First-principles data

[r2SCAN] ScPdPtGa in F-43m, (100) surface, ending in PdPt over ScGa: workfunction = 4.87 eV
[r2SCAN] cubic Cr3Rh in Pm-3n, #223, (110) surface plane, top layer Rh, then Cr: workfunction = 4.21 eV
[PBEsol] HfPt4S2Se8, antimony at the selenium position (Sb(Se)) (site 6 of 8) in a sheet, substituted fraction x = 1/16 (remark: doubtful): workfunction = 5.33 eV
[PBEsol] tetragonal Pt5NiCu4 in P4/mmm, #123, (110) surface plane, film thickness 5.8 Å: workfunction = 5.41 eV
[r2SCAN] monoclinic La3NiPt in P2_1/m, #11, (201) surface plane: workfunction = 2.43 eV
[r2SCAN] MgNi2Ga, (110) film, roughly 8 Å in thickness, outermost Ga sites occupied by In: workfunction = 4.19 eV
[r2SCAN] orthorhombic OsBeSi in Fdd2, #43, (100) surface plane: workfunction = 4.79 eV
[r2SCAN] tetragonal La2InGe2 in P4/mbm, #127, (210) surface plane, top layer Ge, then Ge and La: workfunction = 3.43 eV
[r2SCAN] tetragonal Hf2Zn in I4/mmm, #139, (101) surface plane, top layer Hf, then Hf: workfunction = 3.70 eV
[r2SCAN] Co2VGa in Fm-3m, (111) surface, ending in half a plane of Co over Ga: workfunction = 4.04 eV
[r2SCAN] tetragonal LuCo2Ge2 in I4/mmm, #139, (101) surface plane, top layer half a layer of Lu, then Co: workfunction = 3.68 eV
[HSE06] MgHfPtZn in F-43m, (110) surface, 9.1 Å film: workfunction = 4.14 eV
[r2SCAN] hexagonal CrIr in P-6m2, #187, (11-20) surface plane, film thickness 9.3 Å (remark: doubtful: the cells may be in different spin or electronic states, so their differences needn't come from the stated change): workfunction = 4.71 eV
[r2SCAN] tetragonal Sc5Ag4Zn in P4/mmm, #123, (100) surface plane, top layer Zn (out of Ag4Zn), then 5 Sc: workfunction = 3.70 eV
[GAM] Hf3VTe8 in R-3m, sheet, 2 layers: workfunction = 4.77 eV
[r2SCAN] Sr3Al2Ge2, (010) film, roughly 7 Å in thickness, outermost Al sites occupied by Ga: workfunction = 3.45 eV